Computed values

We ran DFT (r2SCAN) on Zr at infinite dilution in A15 Nb3Ge and found that its E_sol(Zr) is -0.44 eV, its ΔH_sol(Zr) at saturation is 0.35 eV and its change in supercell volume due to one Zr atom is 7.0 Å^3.